Formula; Symmetry; Functional; Result
MoTi3Zn2; #65; r2SCAN; "Im ε_inter at ħω = 0.5 eV 61; Im ε_inter at ħω = 0.75 eV 42; Im ε_inter at ħω = 1 eV 33; Im ε_inter at ħω = 1.25 eV 27; Im ε_inter at ħω = 1.5 eV 28; Im ε_inter at ħω = 2 eV 25"
Ag4FSe2; #63; r2SCAN; "Im ε_inter at ħω = 0.5 eV 1.3; Im ε_inter at ħω = 0.75 eV 5.8; Im ε_inter at ħω = 1 eV 7.7; Im ε_inter at ħω = 1.25 eV 10; Im ε_inter at ħω = 1.5 eV 5.5; Im ε_inter at ħω = 2 eV 2.7"
BaZn2Al2; I4/mmm; r2SCAN; "Im ε_inter at ħω = 0.5 eV 21; Im ε_inter at ħω = 0.75 eV 17; Im ε_inter at ħω = 1 eV 16; Im ε_inter at ħω = 1.25 eV 22; Im ε_inter at ħω = 1.5 eV 24; Im ε_inter at ħω = 2 eV 21"
Ir5PtTi2; #55; r2SCAN; "Im ε_inter at ħω = 3 eV 41; Im ε_inter at ħω = 5 eV 8.0"
Mg3WN3; Cmcm; r2SCAN; "Im ε_inter at ħω = 0.5 eV 0.22; Im ε_inter at ħω = 0.75 eV 1.6; Im ε_inter at ħω = 1 eV 4.5; Im ε_inter at ħω = 1.25 eV 5.5; Im ε_inter at ħω = 1.5 eV 6.8; Im ε_inter at ħω = 2 eV 7.0"
Au2Pd5Ti; #139; r2SCAN; "Im ε_inter at ħω = 0.5 eV 60; Im ε_inter at ħω = 0.75 eV 58; Im ε_inter at ħω = 1 eV 62; Im ε_inter at ħω = 1.25 eV 46; Im ε_inter at ħω = 1.5 eV 42; Im ε_inter at ħω = 2 eV 33"
CaIr4La; #216; r2SCAN; "Im ε_inter at ħω = 0.5 eV 58; Im ε_inter at ħω = 0.75 eV 70; Im ε_inter at ħω = 1 eV 50; Im ε_inter at ħω = 1.25 eV 57; Im ε_inter at ħω = 1.5 eV 67; Im ε_inter at ħω = 2 eV 33"
Ag4Ge4Sc3; #71; r2SCAN; "Im ε_inter at ħω = 3 eV 17; Im ε_inter at ħω = 5 eV 7.7"